Computed values

Formula	Space group	System	Method	Result
Sc4In	I4/m	-	r2SCAN	magnitude of the In quadrupole coupling constant 85.9 MHz; highest nuclear quadrupole resonance frequency of indium 14.3 MHz
C7H9Cl4Hg2NO	No. 2	(100)-oriented surface, top layer H, then Cl, O, H, Cl, C, H and HgC3H3	r2SCAN+rVV10	displacement of surface hydrogen atoms away from the middle of the slab -1.08 Å
CrO(PO4)	No. 2	-	r2SCAN+U	mh* at 5° from [1−10] 5.0 m_e; mh* at 7° from [110] 7.5 m_e
TlMnTiTe3	No. 11	-	HSE06	calculated band gap 1.12 eV